{"compound": "C20H14O10Zn", "space_group": "P-1", "method": "r²SCAN+rVV10", "nearest-neighbour H–O distance [Å]": 0.99, "nearest-neighbour H–C distance [Å]": 1.08, "nearest-neighbour C–O distance [Å]": 1.23, "nearest-neighbour C–C distance [Å]": 1.36, "nearest-neighbour Zn–O distance [Å]": 2.01}